First-principles data

When Sc2IrPt (P4/mmm, no. 123) (spin-orbit: if heavy) is calculated with the bands' velocities (r2SCAN, with PBEsol's spin-orbit correction), the r2SCAN plasma energy including any spin-orbit correction is 5.54 eV.
We ran HSE06 + spin-orbit coupling on an In0.0625Al0.6875Ga0.25N/Al0.3125Ga0.6875N heterostructure, strained to GaN (0001) and found that its conduction band offset ΔEc (positive if lower in In0.0625Al0.6875Ga0.25N) is -0.256 eV, its theoretical band gap Eg of In0.0625Al0.6875Ga0.25N is 4.213 eV and its theoretical band gap Eg of Al0.3125Ga0.6875N is 3.795 eV.
We ran r2SCAN on NaCu3Co4O12 (110) (Im-3, no. 204) and found that its surface energy σ is 1.07 J/m^2.
We ran PBEsol+DMFT on Co7Al (Fm-3m, no. 225) (biaxially strained by +1.5% in the (001) plane) and found that its largest long-lived d-shell local moment in the paramagnetic state is 0.636 μ_B, its maximum instantaneous local moment of a d shell is 1.617 μ_B and its effective mass enhancement is 1.938.
We ran r2SCAN+rVV10 on CsRbAgBi (Ama2) and found that its theoretical band gap Eg is 1.17 eV.
When Zn5GaAl2 (Immm, no. 71) is calculated with r2SCAN, the absorptive part of the interband relative permittivity at 3 eV is 5.6 and the absorptive part of the interband relative permittivity at 5 eV is 1.1.
We ran r2SCAN+rVV10 on NaO2F2 (C2/m, no. 12) and found that its density of electronic states g(E) within roughly 0.2 eV on either side of the Fermi level is 0.408 states/eV per atom.
We ran r2SCAN+rVV10 shifted to the HSE06 gap on Rb2TiIBr5 (I4mm, no. 107) and found that its theoretical energy difference ΔE (absorption onset minus band gap) is 0.04 eV, its direct-transition absorption onset at α = 10 × 10⁴ cm⁻¹ is 2.50 eV, its linear absorption coefficient (direct transitions, 589 nm) is 0.00 per μm and its ideal solar conversion efficiency of a 0.5 micron thick PV cell without phonon-assisted absorption is 18.5 %.